DFT results

* fluorite-type PtSn2, (111) biaxial strain, ε = -1%: DFT-r2SCAN lattice parameter along the a axis 6.471 Å, D_calc 10.61 g/cc, mean nearest-neighbour (NN) spacing 2.793 Å, distance from platinum to the closest atom in its first coordination shell 2.793 Å, longest Pt bond length in the first coordination shell 2.829 Å, (111) out-of-plane strain 1.371 % [experimental value: unstrained PtSn2 (fluorite type, Fm-3m): a = 6.425 Å]
* Ti-Cu-Al compound Ti4CuAl3 (No. 156): DFT-r2SCAN lattice parameter along the a axis 2.876 Å, lattice constant c 17.93 Å, D_calc 4.344 g/cc, mean nearest-neighbour (NN) spacing 2.750 Å